First-principles data

According to DFT-PBEsol, Ag2CdSiSSe3 in No. 8 has a volume of the conventional unit cell of 385.1 Å³ and a number of atoms in the cell of 16.